Calculated properties

- MgS (space group F-43m): r2SCAN meta-GGA net moment 0.00 μB/formula unit